Calculated properties

Cd<sub>3</sub>BeO<sub>4</sub> [Pmn2<sub>1</sub>] was studied in HSE06, where its electronic permittivity equals 4.27, its refractive index equals 2.07, its birefringence equals 0.015, its reflectance below the gap equals 0.121 and its electronic polarisability equals 13.1 Å³ per formula unit.
Ni<sub>5</sub>Cu<sub>3</sub>In<sub>4</sub> [P3m1] was studied in r2SCAN, where its lattice constant a equals 4.260 Å, its lattice constant c equals 10.62 Å, its density equals 9.382 g/cm³, its mean distance to the nearest neighbour equals 2.576 Å, its shortest distance from Cu to its first shell of neighbours equals 2.523 Å and its longest distance from Cu to its first shell of neighbours equals 3.074 Å.
Within EV93, BaLaBS<sub>4</sub> [C2/m] (remark: doubtful) is found to have a hole mass (harmonic mean over directions) of 1.069 m_e.
Cd<sub>2</sub>RhO<sub>4</sub> [Pbam] was studied in r2SCAN, where its site moments (Rh) equals 0.49 μB.
C<sub>7</sub>H<sub>6</sub>N<sub>4</sub>O [P-1] was studied in r2SCAN+D3(BJ), where its calculated smallest direct gap equals 2.315 eV.
Within r2SCAN+rVV10, V2Cr3 [I4/mmm] is found to have a density of states within about 0.4 eV of the Fermi level of 0.749 states/eV per atom.
VN2F4 [P2/m] was studied in r2SCAN+U+rVV10, where its nearest neighbours (N–N) equals 1.09 Å and its nearest neighbours (V–F) equals 1.73 Å.
Nb<sub>2</sub>AsS<sub>10</sub> [P2<sub>1</sub>2<sub>1</sub>2] was studied in r2SCAN+rVV10, where its hole mass (along b) equals 1.5 m_e and its hole mass (along a) equals 3.2 m_e.
Within r2SCAN, Zr<sub>5</sub>AlSn<sub>3</sub> [P6<sub>3</sub>/mcm] is found to have an interband ε2 (3 eV) of 14 and an interband ε2 (5 eV) of 11.
Within r2SCAN, S<sub>2</sub>Cl<sub>2</sub> [Fdd2] is found to have a r2SCAN gap without the coupling of 2.87 eV.
Within r2SCAN, Y2Ir5P2 [P4/mmm] is found to have an absorption of a small sphere in water (400 to 700 nm) of 11 μm²/μm³ and an absorption of a small sphere in water (700 to 1350 nm) of 3.4 μm²/μm³.
Within PBEsol+DMFT, Ru<sub>4</sub>CoAu<sub>4</sub> [I4/mmm] is found to have a largest lasting moment of a d shell in the paramagnet of 1.630 μB, a largest instantaneous moment of a d shell of 1.885 μB and a mass enhancement of the quasiparticles of 2.260.